| formula | theory | remark | result |
|---|---|---|---|
| Fm3̄m cadmium oxide (100)/P6₃/mmc molybdenum diselenide (0001) | r²SCAN+rVV10 with HSE06 band edges | - | VBM of CdO relative to MoSe₂ -0.265 eV; CBM of CdO relative to MoSe₂ -0.788 eV |
| P63mc PbI2(0001) [4H polytype] on Pnma YCuS2(001) | r²SCAN+rVV10 with HSE06 band edges | - | VBM of PbI₂ relative to YCuS₂ -0.718 eV; CBM of PbI₂ relative to YCuS₂ -1.17 eV |
| F4̄3m boron arsenide (110)/I4mm PZT 50/50 (100) [perovskite (110)] | r²SCAN+rVV10 with HSE06 band edges | - | VBM of BAs relative to Pb₂ZrTiO₆ 1.97 eV |
| F-43m CuI(100) on I-42d MgGeAs2(001) | r²SCAN+rVV10 | not checked against measurements | VBM of CuI relative to MgGeAs₂ 0.97 eV; CBM of CuI relative to MgGeAs₂ 1.28 eV |